Simulation summary

Calculations on Ba1 Ga2 Pt2 [P4/nmm, tetragonal] with r2SCAN yield an energy above hull of 48 meV/atom, a cohesive energy of 4.69 eV/atom, a states at Fermi level of 0.48 per eV per atom, an unenhanced Sommerfeld coefficient of 5.70 mJ/(mol K²), a density of 10.54 g/cm³ and a formation energy with spin-orbit coupling of -0.842 eV/atom.